DFT results

formula; space group; functional; conventional cell volume [Å³]; number of formula units Z
PbVBr₄; C2/m; r2SCAN+U+rVV10; 361.0; 2